Q: What does DD-RSH-CAM give for S on F's site in perovskite KMgF3 (Pm-3m) (remark: further charges may be stable)?
A: The E(0/1-) - E_VBM is 8.39 eV and the E_CBM - E(0/1-) is 5.64 eV.

Q: What does r²SCAN+rVV10 with HSE06 band edges give for In on Cd's site in CdSc2Se4 (Fd-3m)?
A: The E(1+/0) - E_VBM is 1.34 eV and the E_CBM - E(1+/0) is 0.01 eV.

Q: What does r²SCAN with HSE06 band edges give for the F_O defect in Mo3O12Y2 (#32) (Wyck. 4c, x/a = 0.18, y/b = 0.37, z/c = 0.64)?
A: The E(1+/0) - E_VBM is 4.16 eV and the E_CBM - E(1+/0) is 0.87 eV.

Task: estimate the r²SCAN with HSE06 band edges result for the Si_Al defect in Al2S4Zn (#227).
Answer: E(1+/0) - E_VBM 2.60 eV, E_CBM - E(1+/0) 0.83 eV, E(0/1-) - E_VBM 2.94 eV and E_CBM - E(0/1-) 0.50 eV

Q: What does r²SCAN with HSE06 band edges give for the H_i defect in Sc2Se3 (#12)?
A: The E(1+/1-) - E_VBM is 1.18 eV and the E_CBM - E(1+/1-) is 0.22 eV.

Task: estimate the r²SCAN with HSE06 band edges result for F on O's site in SrBiO3 (C2/c) (site 8f at 0.08 0.23 0.06) (remark: further charges may be stable).
Answer: E(1+/1-) - E_VBM 1.10 eV and E_CBM - E(1+/1-) 0.29 eV

Task: estimate the HSE result for the Sb_Ge defect in BaF4GeO (#57).
Answer: E(1+/1-) - E_VBM 4.05 eV and E_CBM - E(1+/1-) 2.22 eV

Q: What does HSE give for the (Zr_Al + Zn_Al) complex in α-Al2O3 (#167)?
A: The E(2+/1+) - E_VBM is 0.12 eV, the E_CBM - E(2+/1+) is 7.99 eV, the E(1+/0) - E_VBM is 0.57 eV, the E_CBM - E(1+/0) is 7.53 eV, the E(0/1-) - E_VBM is 6.63 eV and the E_CBM - E(0/1-) is 1.48 eV.

Q: What does r²SCAN with HSE06 band edges give for the V_O defect in Au2O4Sr (#88)?
A: The E(0/1-) - E_VBM is 2.47 eV, the E_CBM - E(0/1-) is 0.79 eV, the E(1-/2-) - E_VBM is 3.12 eV and the E_CBM - E(1-/2-) is 0.13 eV.

Task: estimate the HSE result for the Be_i defect in BeCdS2 (#33).
Answer: E(2+/1+) - E_VBM 2.35 eV, E_CBM - E(2+/1+) 1.24 eV, E(1+/0) - E_VBM 2.89 eV, E_CBM - E(1+/0) 0.71 eV, E(0/1-) - E_VBM 3.30 eV and E_CBM - E(0/1-) 0.29 eV

Q: What does r²SCAN with HSE06 band edges give for the P_Si defect in beta-MoSi2 (#180) (remark: further charges may be stable)?
A: The E(1+/0) - E_VBM is 0.54 eV and the E_CBM - E(1+/0) is 0.00 eV.

Task: estimate the HSE result for the Zr_Y defect in K-phase NO2SiY (#15) (Wyckoff 4e, x = 0, y = 0.01, z = 0.25) (remark: By its imaginary polar vibration the perfect crystal would distort at 0 K, and these numbers are for the undistorted form).
Answer: E(1+/0) - E_VBM 4.66 eV and E_CBM - E(1+/0) 1.11 eV

Task: estimate the r²SCAN with HSE06 band edges result for Al vacancy in Ag2Al2Se3S (C2).
Answer: E(2-/3-) - E_VBM 1.79 eV and E_CBM - E(2-/3-) 0.71 eV

Task: estimate the HSE result for C on Sb's site in CaAgSb (Pnma).
Answer: E(0/1-) - E_VBM 0.00 eV and E_CBM - E(0/1-) 0.42 eV

Q: What does HSE give for the Al_Si defect in gittinsite (CaO7Si2Zr)?
A: The E(0/1-) - E_VBM is 1.11 eV and the E_CBM - E(0/1-) is 5.48 eV.

Q: What does DD-RSH-CAM give for the V_S defect in AsGeS (#52) (remark: further charges may be stable)?
A: The E(2+/0) - E_VBM is 0.36 eV, the E_CBM - E(2+/0) is 2.47 eV, the E(0/1-) - E_VBM is 2.07 eV, the E_CBM - E(0/1-) is 0.75 eV, the E(1-/2-) - E_VBM is 2.56 eV and the E_CBM - E(1-/2-) is 0.27 eV.